Task: estimate the r2SCAN result for CuTeF6 in C2/c.
Answer: m*_DOS (electrons) 7.4 mₑ, conduction-band effective DOS at 300 K 5e+20 per cm³, energy offset of the next same-spin conduction band 2.95 eV, valence-band hole effective mass 2.6 mₑ, hole DOS mass mdh 4.2 mₑ and effective density of states in the valence band at 300 K 2.1e+20 per cm³

Q: What does r2SCAN+rVV10 give for Ga4Te(211) in I4/m (remark: perhaps lowered by a distortion)?
A: The surface formation energy is 0.0 J/m2.

Q: What does r2SCAN give for YScRhZn in F-43m?
A: The Y 4d projected DOS at the Fermi level (states/eV per Y atom) is 0.63, the Sc 3d projected DOS at the Fermi level (states/eV per Sc atom) is 0.61, the Rh 4d projected DOS at the Fermi level (states/eV per Rh atom) is 0.35 and the Zn 3d projected DOS at the Fermi level (states/eV per Zn atom) is 0.013.

Task: estimate the r2SCAN+rVV10 result for CsLiHgS2 in Cmme.
Answer: m*_DOS (electrons) 0.54 mₑ, conduction-band effective DOS at 300 K 9.9e+18 per cm³, gap to the next-higher conduction band 0.08 eV, valence-band hole effective mass 1.9 mₑ, hole DOS mass mdh 2.6 mₑ and effective density of states in the valence band at 300 K 1.1e+20 per cm³

Task: estimate the HISS result for Zr5TiSn2 in I4/mmm.
Answer: near-Fermi-level density of states (DOS, window half-width ≈ 0.4 eV) 0.810 states/eV per atom, Γ-point frequency of the computational cell's topmost phonon branch 199.4 cm^-1 and enthalpy of mixing ΔH_mix from the Pm-3m end members Ti3Sn and Zr3Sn 21.72 meV atom⁻¹

Task: estimate the r2SCAN+U result for Ac3Cu2CmO8 in P4mm.
Answer: distance between the nearest copper and oxygen atoms 2.02 Å, shortest Cm–O bond length 2.34 Å and distance between the nearest actinium and oxygen atoms 2.44 Å

Q: What does r2SCAN-L give for SnSi2Ge3 in I-4m2 (-2% uniaxial strain along [001])?
A: The energy relative to the unstrained structure is 2.999 meV atom⁻¹ and the uniaxial stress σ (positive in tension) is -1.542 GPa.

Task: estimate the HISS result for TaNb3Cr3 in P6mm.
Answer: theoretical energy gap 0.0 eV